Computed values

| crystal | symmetry | functional | remark | result |
|---|---|---|---|---|
| Ba₄Sb₂S₉ | I4̄, #82 | r²SCAN+rVV10 | - | net magnetic moment 0.00 μB per formula unit |
| Bi₂InS₄ | Pbam, #55 | r²SCAN+rVV10 | - | total spin moment per formula unit 0.00 μB |
| MnSn₂ | I4/mcm, #140 | PBE0 | - | net magnetic moment 3.8 μB/formula unit |
| Cs₂CrP₂ | Cmcm, #63 | r²SCAN+rVV10 | the magnetic order is undecided | net magnetic moment per f.u. 0.00 μ_B |
| Fe₂Ni₃ | I4/mmm, #139 | WC | - | magnetic moment 7.02 μB per formula unit |
| MnPd₂ | C2/m, #12 | BLYP | not the ground state | magnetic moment 4.52 μB/formula unit |
| ClO2 | P-1 | r²SCAN+D4 | - | magnetic moment per formula unit 0.00 μB |
| Magnéli phase V₆O₁₁ | - | r²SCAN+U | - | net moment per formula unit 8.00 μB |